DFT results

Q: What does r2SCAN+rVV10 give for rhombohedral TbBiTe₃ (space group R3m)?
A: The volume per atom is 35 Å³ per atom.